We ran r2SCAN on HfTiN2 in I41/amd and found that its mean on site force constant (Hf) is 279 N/m, its mean on site force constant (Ti) is 140 N/m and its mean on site force constant (N) is 221 N/m.
When rhombohedral WGd₆O₁₂ in R3̄, No. 148 (temp. 600 K) is calculated with r2SCAN, the lattice thermal conductivity within one 100 nm grain (a) is 1.8 W/(m K), the lattice thermal conductivity within one 100 nm grain (b) is 1.8 W/(m K) and the lattice thermal conductivity within one 100 nm grain (c) is 2.1 W/(m K).
When rhombohedral Zr₆OS in R3̄, No. 148 is calculated with r2SCAN, the interband ε2 (0.5 eV) is 40, the interband ε2 (0.75 eV) is 37, the interband ε2 (1 eV) is 36, the interband ε2 (1.25 eV) is 33, the interband ε2 (1.5 eV) is 26 and the interband ε2 (2 eV) is 23.
When tetragonal sodium zinc phosphate (NaZnPO₄) in I4̄, No. 82 is calculated with r2SCAN, the energy above hull is 9 meV/atom, the cohesive energy is 4.74 eV/atom and the density is 3.17 g/cm³.
We ran r2SCAN on tetragonal AuCa₅Si₂ in I4/mcm, No. 140 and found that its absorption of a small sphere in water (400 to 700 nm) is 23 μm²/μm³ and its absorption of a small sphere in water (700 to 1350 nm) is 8.5 μm²/μm³.
When AgGaSnSe4 in I-4 is calculated with HSE06, the calculated band gap is 1.86 eV. In experiments on AgGaSnSe4 (tetragonal), the band gap is 1.7 eV.
When hexagonal YLa₃ in P6̄m2, No. 187 is calculated with r2SCAN, the energy of formation is -0.01 eV/atom.
We ran r2SCAN on amorphous 35.1Al₂O₃–50SiO₂–14.9ZrO₂ (mol%) (remark: a learned potential made the glass) and found that its static dielectric constant is 8.234.
When mobile electrons in monoclinic ZnBa₂O₃ in C2/c, No. 15 is calculated with r²SCAN with spin–orbit coupling, the Seebeck coefficient at 300 K (doping 1e+18 per cm³) is -371 μV/K, the Seebeck coefficient at 300 K (doping 1e+19 per cm³) is -184 μV/K, the Seebeck coefficient at 300 K (doping 1e+20 per cm³) is -63 μV/K and the Seebeck coefficient at 300 K (doping 1e+21 per cm³) is -39 μV/K.
We ran r²SCAN+rVV10 on tetragonal CaSr₂Br₆ in P4₂/mnm, No. 136 and found that its electron density of states mass is 0.38 m_e, its effective density of conduction states at 300 K is 5.9e+18 per cm³, its distance to the next conduction band is 0.14 eV, its hole mass is 2.1 m_e, its hole density of states mass is 2.0 m_e and its effective density of valence states at 300 K is 7e+19 per cm³.
When trigonal PbBaBO₃Br in P3, No. 143 is calculated with r2SCAN, the volume is 23.2 Å³/atom.
We ran r2SCAN on monoclinic Ga₃Mn₂Cr₄C₃ in C2/c, No. 15 and found that its electrons per atom (filled shells, Ga 4p) is 2.2, its band centre from the Fermi level (filled shells, Ga 4p) is -3.81 eV, its electrons per atom (filled shells, C 2p) is 3.3 and its band centre from the Fermi level (filled shells, C 2p) is -4.54 eV.